Calculated properties

PET-OMat-S (machine-learned potential) gives SnMg2S3 [P3m1] a mean atomic volume of 26.4 Å³/atom. r2SCAN predicts that AuCrS2 [R-3m] has a formation energy relative to the convex hull of 0.0 meV per atom, a cohesive energy of 3.96 eV atom⁻¹, a crystallographic density D_x of 6.74 g cm⁻³ and an energy of formation including the spin-orbit interaction of -0.747 eV atom⁻¹. r2SCAN+rVV10 gives CrTaSe4 [P2/m] (remark: metallic, and in good metals electrons carry most of the heat) a K/μ of 1.79, a P-wave velocity V_P of 2.97 km/s, a transverse sound velocity of 1.68 km/s, a Debye-averaged speed of sound of 1.86 km/s, a Θ_D of 196 K and a lower limit of lattice thermal conductivity of 0.44 W/(m K). PET-OMat-S (machine-learned potential) predicts that Ni5Tl [Cmmm] has a formation energy from the elements of 0.17 eV atom⁻¹.